We ran r2SCAN+U on F6MgNiTl2 (Fm-3m) and found that its net magnetic moment per formula unit is 0.00 μB.